Calculated properties

Mg4In2Ga5 (P2/m, no. 10)
functional: the RPA on formation and cohesion (on r²SCAN's orbitals)
remark: from fcc In
formation energy by the RPA: -0.07 eV per atom

GdRuGe (Pnma)
functional: r2SCAN
remark: metallic, and in good metals electrons carry most of the heat
bulk over shear modulus: 2.40
longitudinal sound speed: 4.50 km/s
transverse sound speed: 2.33 km/s
mean sound speed: 2.61 km/s
Debye temperature: 291 K
minimum lattice thermal conductivity: 0.72 W/(m K)

Ba4SnSb (I41/amd, no. 141)
functional: r²SCAN+rVV10
bulk modulus: 24 GPa

Sr3MgO (Pm-3m)
functional: r2SCAN
volume: 29.9 Å³ per atom

Rh2IrPt6 (P-1)
functional: r2SCAN
states at Fermi level with spin-orbit coupling: 1.40 per eV per atom
cohesive energy with spin-orbit coupling: 5.30 eV/atom

YRhAg (P63/mmc, no. 194)
functional: r2SCAN
volume: 19.3 Å³ per atom

Cr2VS4 (C2/m, no. 12)
functional: r²SCAN and HSE06
strongest infrared line: 340 cm-1
strongest infrared line's intensity: 442 km/mol
total infrared intensity: 1589 km/mol
highest polar longitudinal frequency: 402 cm-1

FrKAlAgCl6 (F-43m)
functional: HSE06
density: 3.768 g/cm³
mean distance to the nearest neighbour: 2.643 Å
lattice constant a: 10.24 Å
mean distance from the Al site to its 6 nearest neighbours: 2.342 Å

Na3Y2MnS6 (C2/m, no. 12)
functional: r2SCAN
field gradient Vzz (Y): -2.98 ×10²¹ V/m²
field gradient's asymmetry (Y): 0.72
field gradient Vzz (Mn): 3.32 ×10²¹ V/m²
field gradient's asymmetry (Mn): 0.12
quadrupole coupling size (Mn): 26.5 MHz
highest NQR line (Mn): 7.92 MHz

LiBiCuO3 (P-1)
functional: r2SCAN
energy above hull: 54 meV/atom
cohesive energy: 3.98 eV/atom
density: 6.80 g/cm³
formation energy with spin-orbit coupling: -1.207 eV/atom

magnesium telluride (R3m, no. 160)
functional: HSE06+D3
formation energy: -0.97 eV per atom
measured: MgTe (wurtzite, P63mc): formation enthalpy -209.3 kJ/mol (298 K)

LiGeBO4 (I-4, no. 82), Ge monovacancy
functional: HSE06
transition level above valence band (-3/-4): 3.93 eV
transition level below conduction band (-3/-4): 2.85 eV

HfZr2Sb2 (P4/mbm)
functional: r2SCAN
mean Bader charge (Hf): 0.83 e
mean Bader charge (Zr): 1.18 e
mean Bader charge (Sb): -1.59 e

Fm-3m Co2FeAl(100) on Cmcm AgCuS(010)
functional: r²SCAN+rVV10
remark: this method failed a lab check: work of separation
work of separation: 2.95 J/m²

Sb2Ga2Al3As7 (R3m, no. 160)
functional: PET-MAD-S 1.6 (machine-learned potential)
remark: without LO-TO splitting
highest zone-center phonon frequency: 365 cm⁻¹

L21 Co2MnGe(100) on tetragonal InGaP2(001) [zincblende (100)], coincidence cell 3
functional: r²SCAN+rVV10
remark: this method failed a lab check: work of separation
work of separation: 2.87 J/m²

barium disilicide (P63/mmc, no. 194), with the lattice vectors of SrSi2
functional: PBEsol
resistivity at 300 K: 27.1 μΩ cm

Ag3SbF8 (C222)
functional: r²SCAN+rVV10
field gradient Vzz (Sb): -4.61 ×10²¹ V/m²
field gradient's asymmetry (Sb): 0.87
quadrupole coupling size (Sb): 60.5 MHz
highest NQR line (Sb): 16.3 MHz

InZr4N3 (P63/mmc, no. 194)
functional: r2SCAN
net magnetic moment: 0.00 μB per atom

TiTa2C2 (Immm), on the lattice of HfTa2C2
functional: HSE06
density of states within about 0.2 eV of the Fermi level: 0.282 states/eV per atom

LuTeBr (Pmmn)
functional: r²SCAN+rVV10
layer electron affinity: 3.87 eV
layer thickness between outermost nuclei: 5.99 Å
layer spacing in the crystal: 8.05 Å
shortest contact between layers: 4.00 Å

MgCuSb (Pnma), Pd substituting for Cu, 1 in 8
functional: HSE06
density of states within about 0.4 eV of the Fermi level: 0.146 states/eV per atom

La2AgGaSe5 (Cmc21, no. 36)
functional: HSE06
calculated least direct gap: 1.69 eV
calculated band gap with spin-orbit coupling: 1.55 eV

TaPd5P (P4/mmm)
functional: r2SCAN
interband ε2 (3 eV): 21
interband ε2 (5 eV): 10

perovskite yttrium scandate, Y interstitial
functional: HSE06
transition level above valence band (+3/+2): 4.27 eV
transition level below conduction band (+3/+2): 2.06 eV
transition level above valence band (+2/+1): 4.78 eV
transition level below conduction band (+2/+1): 1.55 eV
transition level above valence band (+1/-1): 5.17 eV
transition level below conduction band (+1/-1): 1.16 eV

Li4Al3Ge3O12Br sodalite
functional: r2SCAN
static dielectric constant: 5.3

CsCdGaF6 (Imma, no. 74)
functional: HSE06
calculated band gap: 6.20 eV

TaPdCu (P-6m2, no. 187)
functional: r2SCAN
electrons per atom (filled shells, Ta 5d): 4.1
band centre from the Fermi level (filled shells, Ta 5d): -2.36 eV
electrons per atom (filled shells, Pd 4d): 9.2
band centre from the Fermi level (filled shells, Pd 4d): -3.65 eV
electrons per atom (filled shells, Cu 3d): 9.7
band centre from the Fermi level (filled shells, Cu 3d): -3.01 eV

tetraarsenic trisulfide (Pnma, no. 62)
functional: HSE06+D3
net magnetic moment: 0.00 μB per atom

CsNi(SeO4)2 (R-3, no. 148)
functional: r²SCAN+U
field gradient Vzz (Cs): 5.86 ×10²¹ V/m²
field gradient's asymmetry (Cs): 0.46
quadrupole coupling size (Cs): 0.486 MHz
highest NQR line (Cs): 0.102 MHz
field gradient Vzz (Ni): -5.90 ×10²¹ V/m²
field gradient's asymmetry (Ni): 0.12

C8H9N3O3 (P21, no. 4)
functional: r²SCAN+rVV10
electrons per atom (filled shells, C 2p): 2.7
band centre from the valence band top (filled shells, C 2p): -5.30 eV
electrons per atom (filled shells, H 1s): 0.6
band centre from the valence band top (filled shells, H 1s): -6.26 eV
electrons per atom (filled shells, O 2p): 4.5
band centre from the valence band top (filled shells, O 2p): -3.97 eV

Cu2ZnSiS2Se2 (C2), As substituting for S, 1 in 8
functional: HSE06
calculated widest gap near the Fermi level: 1.319 eV
calculated gap between filled and empty levels: 0.000 eV